At the WC level, intermetallic YLu (P6̄m2) (1/1 superlattice) shows a calculated band gap of 0.00 eV.
According to HSE06, C₂₆H₃₂Cl₂MnN₄O₂ (P1̄) has a calculated band gap of 3.93 eV.
At the revPBE0 level, LiIBr₂ (P6₃/mmc) (under uniaxial strain of +1% in the [11̄00] direction) shows a calculated band gap of 2.56 eV.
According to vdW-DF2, MoCu3 (Fm-3m) (on the lattice of TiCu3) has a calculated band gap of 0.00 eV.
At the r2SCAN level, ZrNb2Al (Cmcm) shows a calculated band gap of 0.00 eV.
At the r2SCAN level, YGa3N4 (I-42m) (on the lattice of InGa3N4) shows a calculated band gap of 2.33 eV.
At the HSE06 level, the calcium copper fluoride CaCu₂F₆ (C2/m) shows a calculated band gap of 4.98 eV.
According to HSE06, the osmium platinum beryllium silicide OsPtBeSi (P2₁) has a calculated band gap of 0.00 eV.
According to PBEsol, Zn₄Sn₃S₃Se₄ (R3m) has a calculated band gap of 0.00 eV.
According to HSE06, Be₂Cd₄STe₅ (P3m1) has a calculated band gap of 1.40 eV.
According to GW (G0W0 from r²SCAN), the indium gallium aluminum arsenide In₃GaAlAs₅ (R3m) has a calculated band gap of 0.78 eV.
At the HSE06 level, Cs2SnCl2At2 (I4/mmm) (at 2 GPa) shows a calculated band gap of 1.80 eV.